DFT results

LaGaSe3 in Imma / PBE / unit cell volume 515.0 Å³ / number of atoms in the cell 20